Computed values

Within r²SCAN, with polar phonons by Feynman's polaron, zinc selenide (ZnSe) is found to have a mass of the electrons' large polaron of 0.134 mₑ and a mass of the holes' large polaron of 0.803 mₑ. Within r²SCAN, with polar phonons by Feynman's polaron, SrGeTeO$_6$ in P312 is found to have a mass of the electrons' large polaron of 0.732 mₑ. Within r²SCAN, with polar phonons by Feynman's polaron, silver aluminum selenide (AgAlSe$_2$) in P$\bar{4}$m2 is found to have a mass of the electrons' large polaron of 0.173 mₑ and a mass of the holes' large polaron of 1.139 mₑ.